DFT results

r²SCAN run on Pb13O10Br6 in C2/c, no. 15 finished: electron density of states mass = 0.49 m_e, effective density of conduction states at 300 K = 8.5e+18 per cm³, distance to the next conduction band = 0.05 eV, hole mass = 4.0 m_e, hole density of states mass = 4.8 m_e, effective density of valence states at 300 K = 2.7e+20 per cm³